Simulation summary

- Ba6Ag2Al [Immm, #71]: r2SCAN meta-GGA energy above hull 23 meV/atom, cohesive energy 2.55 eV/atom, states at Fermi level 0.75 per eV per atom, unenhanced Sommerfeld coefficient 15.93 mJ/(mol K²), density 4.49 g/cm³
- Gd3Mg3InGa2 [P-62m, #189]: r2SCAN meta-GGA energy above hull 0.0 meV/atom, cohesive energy 3.33 eV/atom, states at Fermi level 0.12 per eV per atom, unenhanced Sommerfeld coefficient 2.52 mJ/(mol K²), density 6.17 g/cm³
- Li3PtO4 [P2/c, #13]: r2SCAN meta-GGA energy above hull 8 meV/atom, cohesive energy 4.22 eV/atom, states at Fermi level 0.17 per eV per atom, unenhanced Sommerfeld coefficient 3.20 mJ/(mol K²), density 6.47 g/cm³, formation energy with spin-orbit coupling -1.514 eV/atom
- RbMgRu2O8 [P-3]: r2SCAN meta-GGA energy above hull 75 meV/atom, cohesive energy 4.51 eV/atom, states at Fermi level 0.71 per eV per atom, unenhanced Sommerfeld coefficient 20.2 mJ/(mol K²), density 3.67 g/cm³
- Sc4C2Se [Cmcm, #63]: r2SCAN meta-GGA energy above hull 24 meV/atom, cohesive energy 5.87 eV/atom, states at Fermi level 0.37 per eV per atom, unenhanced Sommerfeld coefficient 6.02 mJ/(mol K²), density 4.16 g/cm³
- Ti2CoNiRh2Al2 [P-4m2, #115]: r2SCAN meta-GGA energy above hull 18 meV/atom, cohesive energy 5.43 eV/atom, states at Fermi level 0.53 per eV per atom, unenhanced Sommerfeld coefficient 10.08 mJ/(mol K²), density 7.36 g/cm³
- CaHf2Pd3 [P4/mmm, #123]: r2SCAN meta-GGA energy above hull 18 meV/atom, cohesive energy 5.20 eV/atom, states at Fermi level 0.62 per eV per atom, unenhanced Sommerfeld coefficient 8.70 mJ/(mol K²), density 10.05 g/cm³, formation energy with spin-orbit coupling -0.681 eV/atom
- La4P2Te [R-3m, #166]: r2SCAN+rVV10 energy above hull 53 meV/atom, cohesive energy 5.36 eV/atom, states at Fermi level 0.46 per eV per atom, unenhanced Sommerfeld coefficient 7.63 mJ/(mol K²), density 5.54 g/cm³, formation energy with spin-orbit coupling -1.576 eV/atom